V6ZnSb (vanadium zinc antimonide) (No. 200)
functional: PBEsol+DMFT
Sommerfeld coefficient γ: 59.128 mJ/(mol K²)

Co5Te8 (cobalt telluride) (No. 12)
functional: PBEsol+DMFT
Sommerfeld coefficient γ: 26.35 mJ/(mol K²)